First-principles data

Within PET-OMat-S (machine-learned potential), Au$_2$CuSn$_3$ [P$\bar{3}$m1, No. 164] is found to have a unit cell volume (12 atoms) of 268.6 Å³.

Within GFN1-xTB (tight binding), Al$_6$As$_5$Sb [Pm, No. 6] is found to have a unit cell volume (12 atoms) of 267.1 Å³ and a volume per atom of 22.26 Å³.

Within r2SCAN, Nb$_4$Si [P4$_2$/mmc, No. 131] is found to have a conventional cell volume of 676.4 Å³ and a number of atoms in the cell of 40.

Y3Ga2Sn3 [Cmcm] was studied in r2SCAN, where its unit cell volume equals 770.2 Å³ and its number of atoms in the cell equals 32.